DFT results

Calculations on tetragonal Pt4ScCa2Si3 in No. 115 with DFT-r2SCAN yield a DOS at EF of 0.43 per eV per atom.
With DFT-r2SCAN, we obtain for CaY2ScS4 in P2/m a DOS at EF of 0.41 per eV per atom.
With DFT-r2SCAN, we obtain for cubic TlMgLi2 in No. 225 a DOS at EF of 0.29 per eV per atom.
With r2SCAN+rVV10, we obtain for orthorhombic ZrAgBa2Te5 in No. 36 a DOS at EF of 0.42 per eV per atom.